Computed values

K₃SrF₅ in P2₁/m by r2SCAN -> unit cell volume 1297 Å³, number of atoms in the cell 72
Zr₂GeSiAsTe in P4/nmm by r2SCAN -> unit cell volume 239.6 Å³, number of atoms in the cell 12